Computed values

crystal & theory & result \\
\hline
P63/mmc Ta2AlC(0001) on P63/mmc BN(0001) & r²SCAN+rVV10 & smallest cross-interface atomic separation 2.24 Å; interface dipole (ID) 1.66 eV \\
Ag3Sn (001)/MgTe2O5 (010) junction & r²SCAN+rVV10 & smallest cross-interface atomic separation 2.38 Å; interface dipole (ID) -0.16 eV \\
I41md NbP(001) on Fm-3m NdS(100) & r²SCAN+rVV10 & smallest cross-interface atomic separation 2.49 Å; contact potential difference (CPD) 2.23 eV \\
cobalt monogermanide (001)/Rb2Se3 (010) junction & r²SCAN+rVV10 & smallest cross-interface atomic separation 2.18 Å \\